First-principles data

With r2SCAN+rVV10, we obtain for K3CePu2Se6 (C2/m) an average volume per atom of 30 Å3/atom. With MACE-MPA-0 (machine-learned potential), we obtain for Y3AsO6 (R-3) an elastic tensor component C44 of 47.78 GPa, a Voigt-Reuss-Hill Poisson ratio ν_VRH of 0.333, a polycrystalline longitudinal sound velocity of 6.346 km s⁻¹, a polycrystalline transverse sound velocity of 3.173 km s⁻¹ and a Debye characteristic temperature from elastic data of 431.6 K. Calculations on HfZrPtS6 (P3m1) (+2.25% biaxial strain in the (0001) plane) with M08-SO yield a calculated E_g^dir of 4.164 eV. With PBEsol, we obtain for GdGaO3 (Pnma) a band center of the strongest IR absorption of 296 cm-1, a band strength A of the most intense IR absorption of 967 km/mol, a total infrared intensity of 4138 km/mol and a wavenumber of the highest-lying longitudinal polar phonon of 623 cm-1. With r²SCAN, we obtain for K3CdF6 (P2_1/c) an average volume per atom of 18 Å3/atom. Calculations on the KTa0.5Sb0.5O3/Sr0.5Pb0.5Sn0.5Ge0.5O3 heterojunction grown on SrTiO3(001) with a dielectric-dependent hybrid with spin–orbit coupling (remark: this method failed a lab check: barrier for electrons) yield a CBO (Sr0.5Pb0.5Sn0.5Ge0.5O3 relative to KTa0.5Sb0.5O3) of -1.768 eV. With r²SCAN, we obtain for Y4PdSe3 (Cmmm) a ratio of absorption cross-section to particle volume for a small sphere suspended in water at wavelengths of 400 to 700 nm of 23 μm²/μm³ and a ratio of absorption cross-section to particle volume for a small sphere suspended in water at wavelengths of 700 to 1350 nm of 14 μm²/μm³. Calculations on Sr2Cu(BO3)2 (C2/m) (at 600 K) with r²SCAN yield an intragranular κ_lat along the a axis (grain size 100 nm) of 0.92 W/m-K, a κ_L along b in a single 100 nm grain of 2.3 W/m-K and an intragranular κ_lat along the c axis (grain size 100 nm) of 1.6 W/m-K. Calculations on Lu3Cu4Si4 (Immm) with r²SCAN yield a reflectivity for light of wavelength 450 nm of 48 %, a reflectivity for light of wavelength 550 nm of 47 %, a reflectivity for light of wavelength 633 nm of 50 % and a reflectivity for light of wavelength 650 nm of 50 %. Calculations on Mg6Rh5Cu (Immm) with r²SCAN yield a plasma frequency ω_p of 5.02 eV, an rms electron group velocity at E_F of 5.87 ×10⁵ m/s, a ρ_0λ product of 12.7 ×10⁻¹⁶ Ω m², a lowest Drude plasma frequency of 4.72 eV, an ω_p,max of 5.21 eV and a figure of merit ρλ along the optimal transport axis of 11.8 ×10⁻¹⁶ Ω m². Calculations on a N_S center in stibnite (diantimony trisulfide) (site 4c at 0.38 0.25 0.56) with r2SCAN+rVV10 with HSE06 band edges yield an unpaired electron number in the q = +3 state of 2, an unpaired electron number in the q = +2 state of 1, an unpaired electron number in the q = +1 state of 0.00 and an unpaired electron number in the q = -1 state of 0.00. With r2SCAN with spin–orbit coupling, we obtain for Cu4In3AlSe8 (P1) (remark: The undoped crystal's own electrons and holes change the coefficient by 10 μV/K or more up to 10¹⁹ per cm³ at 600 K and up to 10²⁰ at 900 K, and the second set's often at heavier doping and lower temperature too. Those values, of which some even have their sign reversed, hang on the gap, and on giving electrons and holes the same relaxation time. r2SCAN usually makes a gap too narrow. HSE06 gives these bands a gap of 1.01 eV) an intrinsic conductivity per unit relaxation time (σ/τ) at T = 300 K of 0.0046 ×10¹⁸ per Ω m s, an intrinsic conductivity per unit relaxation time (σ/τ) at T = 600 K of 0.23 ×10¹⁸ per Ω m s and an intrinsic conductivity per unit relaxation time (σ/τ) at T = 900 K of 1.0 ×10¹⁸ per Ω m s. Calculations on SmPtAl (Pnma) with r²SCAN yield a stiffness matrix element C44 of 60.0 GPa, a stiffness matrix element C55 of 22.0 GPa and a stiffness matrix element C66 of 33.5 GPa. With PBEsol+DMFT, we obtain for Fe2Co (P-3m1) (+2.4% biaxial strain in the (0001) plane, other dimensions held) a highest long-lived on-site d-electron moment in the paramagnetic (PM) phase of 2.063 Bohr magnetons and a highest instantaneous on-site magnetic moment of the d electrons of 2.500 Bohr magnetons. With r²SCAN, we obtain for CaCoSi3 (I4mm) a hyperbolic spectral bandwidth Δ(ħω) of 0.00 eV and an average interband ε₂ between 800 and 2500 nm of 40. Calculations on YSn3/ZnO (10-10) with r²SCAN yield a γ_int of -1.46 J m-2.